First-principles data

1. Y3RhPt2AlSn2 [Amm2]: r2SCAN states at the Fermi level 0.47 per eV per atom
2. tetragonal LaCuSi3 [I4mm]: HSE12s density of states within about 0.2 eV of the Fermi level 0.319 states/eV per atom
3. monoclinic NaRuPb2O6 [P21/c], (001) facet, 16.1 Å thin film: r2SCAN magnetic moment 0.14 μB per atom
4. orthorhombic RhPtGa3 [Immm]: r2SCAN electrons per atom (filled shells, Rh 4d) 8.4, band centre from the Fermi level (filled shells, Rh 4d) -2.79 eV, electrons per atom (filled shells, Pt 5d) 8.9, band centre from the Fermi level (filled shells, Pt 5d) -3.75 eV, electrons per atom (filled shells, Ga 4s) 1.1, band centre from the Fermi level (filled shells, Ga 4s) -6.91 eV
5. Cu (110)/BaZnF4 (010) interface: r2SCAN+rVV10 (remark: this method failed a lab check: work of separation) work of separation 0.507 J/m²
6. orthorhombic Cs2ScInTe4 [Fddd]: r2SCAN+rVV10 formation energy -1.14 eV per atom
7. trigonal Nb4MoCN4 [P3m1], neutral Nb vacancy (VNb) (site 4 of 4), relative to the pure elements, supercell of 40 atoms: PET-OMat-S (machine-learned potential) formation energy 2.96 eV
8. monoclinic Na2TiS3 [C2/m]: r2SCAN computed band gap 1.35 eV
9. LuAl3C3 [P63/mmc]: r2SCAN+rVV10 density 5.75 g/cm³, energy above competing phases -87 meV/atom, cohesive energy 6.05 eV/atom
10. interface of NaNbxSb1−xO3 (x = 0.25) with NaTaxSb1−xO3 (x = 0.5), coherently strained to (001)-oriented NaNb0.25Sb0.75O3: a dielectric-dependent hybrid+SOC (remark: this method failed a lab check: barrier for electrons) electron barrier from the first layer into the second 0.885 eV
11. triclinic C10H6N2O4S [P-1]: r2SCAN+rVV10 electrons per atom (filled shells, C 2p) 2.5, band centre from the valence band top (filled shells, C 2p) -5.28 eV, electrons per atom (filled shells, H 1s) 0.6, band centre from the valence band top (filled shells, H 1s) -6.32 eV, electrons per atom (filled shells, O 2p) 4.5, band centre from the valence band top (filled shells, O 2p) -3.87 eV
12. MnFeS2 [P-4m2]: r2SCAN+rVV10 energy above hull 111 meV/atom, cohesive energy 4.34 eV/atom, density 3.83 g/cm³